DFT (r2SCAN) predicts that Rb2LiZnF6 (R-3m) has a lithium electric field gradient (Vzz) of 0.05 ×10²¹ V/m², an asymmetry parameter of the electric field gradient at Li of 0.00, a magnitude of CQ(Li) of 0.052 MHz and a highest Li NQR frequency of 0.026 MHz. DFT (r2SCAN) gives monoclinic Pd6B (C2/c) a boron electric field gradient (Vzz) of 0.03 ×10²¹ V/m². r2SCAN+rVV10 gives TlCuHfTe2Se (Cmcm) a selenium electric field gradient (Vzz) of 3.31 ×10²¹ V/m² and an asymmetry parameter of the electric field gradient at Se of 0.07. DFT (r2SCAN) predicts that orthorhombic EuIrSn2 (Cmcm) has a europium electric field gradient (Vzz) of -13.7 ×10²¹ V/m², an asymmetry parameter of the electric field gradient at Eu of 0.76, a magnitude of CQ(Eu) of 298 MHz, a highest Eu NQR frequency of 82.1 MHz, a tin electric field gradient (Vzz) of 15.5 ×10²¹ V/m² and an asymmetry parameter of the electric field gradient at Sn of 0.29. r2SCAN+rVV10 predicts that triclinic C20H15OPS2 (P-1) has a phosphorus electric field gradient (Vzz) of 1.37 ×10²¹ V/m², an asymmetry parameter of the electric field gradient at P of 0.46, an oxygen electric field gradient (Vzz) of 8.73 ×10²¹ V/m², an asymmetry parameter of the electric field gradient at O of 0.08, a magnitude of CQ(O) of 5.40 MHz and a highest O NQR frequency of 1.62 MHz. DFT (r2SCAN) predicts that Mg3AuAl3Si2 (P-62m) has a magnesium electric field gradient (Vzz) of -0.47 ×10²¹ V/m², an asymmetry parameter of the electric field gradient at Mg of 0.43, a magnitude of CQ(Mg) of 2.27 MHz, a highest Mg NQR frequency of 0.660 MHz, an aluminum electric field gradient (Vzz) of 0.57 ×10²¹ V/m² and an asymmetry parameter of the electric field gradient at Al of 0.52. DFT (r2SCAN) gives Ca2Ga3Ge (Cm) a germanium electric field gradient (Vzz) of 5.39 ×10²¹ V/m², an asymmetry parameter of the electric field gradient at Ge of 0.62, a magnitude of CQ(Ge) of 25.5 MHz and a highest Ge NQR frequency of 4.12 MHz. DFT (r2SCAN) predicts that tetragonal HfZr2In (P4/mmm) has a hafnium electric field gradient (Vzz) of -8.59 ×10²¹ V/m², an asymmetry parameter of the electric field gradient at Hf of 0.00, a magnitude of CQ(Hf) of 700 MHz, a highest Hf NQR frequency of 150 MHz, a zirconium electric field gradient (Vzz) of 1.40 ×10²¹ V/m² and an asymmetry parameter of the electric field gradient at Zr of 0.00. DFT (r2SCAN) gives rhombohedral chromium carbodiimide (Cr2(CN2)3) (R-3c) a nitrogen electric field gradient (Vzz) of -1.63 ×10²¹ V/m², an asymmetry parameter of the electric field gradient at N of 0.90, a magnitude of CQ(N) of 0.804 MHz and a highest N NQR frequency of 0.785 MHz. DFT (r2SCAN) predicts that monoclinic Ba8Sn2P (C2/m) has a tin electric field gradient (Vzz) of 8.83 ×10²¹ V/m², an asymmetry parameter of the electric field gradient at Sn of 0.68, a phosphorus electric field gradient (Vzz) of 1.99 ×10²¹ V/m² and an asymmetry parameter of the electric field gradient at P of 0.43. r2SCAN+U gives Cs2TlMo3F12 (C2/m) a cesium electric field gradient (Vzz) of 3.21 ×10²¹ V/m², an asymmetry parameter of the electric field gradient at Cs of 0.52, a magnitude of CQ(Cs) of 0.266 MHz, a highest Cs NQR frequency of 0.055 MHz, a thallium electric field gradient (Vzz) of 6.44 ×10²¹ V/m² and an asymmetry parameter of the electric field gradient at Tl of 0.94. r2SCAN+rVV10 predicts that trigonal aluminum monotelluride (AlTe) (P-3m1) has an aluminum electric field gradient (Vzz) of -3.48 ×10²¹ V/m², an asymmetry parameter of the electric field gradient at Al of 0.00, a magnitude of CQ(Al) of 12.3 MHz, a highest Al NQR frequency of 3.70 MHz, a tellurium electric field gradient (Vzz) of -14.9 ×10²¹ V/m² and an asymmetry parameter of the electric field gradient at Te of 0.00.